First-principles data

YbTaRu2 (space group P4/mmm, tetragonal)
functional: r2SCAN meta-GGA
plasma frequency ωp: 4.25 eV
square root of the mean-square Fermi velocity: 3.19 ×10⁵ m/s
interconnect figure of merit ρλ: 14.4 ×10⁻¹⁶ Ω m²
lowest Drude plasma frequency: 3.65 eV
ωp,max: 4.53 eV
ρ × λ (best axis): 13.2 ×10⁻¹⁶ Ω m²

Ba2NdSbO6 (space group R-3, rhombohedral), Sb vacancy (V_Sb), in the growth that favours it most
functional: r2SCAN with HSE06 band edges
remark: further charges may be stable
charge-state +3 formation energy (EF at the VB maximum): 1.57 eV
charge-state +2 formation energy (EF at the VB maximum): 3.39 eV
charge-state +1 formation energy (EF at the VB maximum): 4.91 eV
charge-state 0 formation energy (EF at the VB maximum): 7.00 eV
charge-state -1 formation energy (EF at the VB maximum): 9.01 eV
charge-state -2 formation energy (EF at the VB maximum): 11.67 eV

MgZr3Zn2 (space group P4/mmm, tetragonal)
functional: r2SCAN meta-GGA
remark: metallic, and in good metals electrons carry most of the heat
Pugh ratio (K/G): 2.22
longitudinal sound velocity vL: 5.01 km/s
vt: 2.66 km/s
Debye-averaged speed of sound: 2.97 km/s
θD: 329 K
κL,min: 0.79 W/m·K

CaGeSe2 (space group Pm, monoclinic)
functional: GW (G0W0 from HSE06)
calculated minimum vertical band gap: 1.159 eV

MnPd5S (space group P4/mmm, tetragonal)
functional: r2SCAN meta-GGA
modulus of rigidity: 50 GPa
Young's modulus: 135 GPa

Y3Bi2S (space group P-3m1, trigonal)
functional: r2SCAN+rVV10
average QTAIM atomic volume of Y: 16.8 Å3
average QTAIM atomic volume of Bi: 42.2 Å3
average QTAIM atomic volume of S: 30.0 Å3

cubic Dy2O3, substitutional Sb impurity at the Dy site (Sb_Dy), site 8a at 0 0 0, in the growth that favours it most
functional: r2SCAN with HSE06 band edges
charge-state +2 formation energy (EF at the VB maximum): -4.83 eV
charge-state -1 formation energy (EF at the VB maximum): 6.13 eV
charge-state -2 formation energy (EF at the VB maximum): 10.49 eV

HfZrSeS5 (space group Pm, monoclinic)
functional: r2SCAN meta-GGA
crystallographic density Dx: 4.78 g/cm3
decomposition energy ΔEd (compound minus competing phases): 18 meV atom⁻¹
cohesive energy of the solid: 5.04 eV atom⁻¹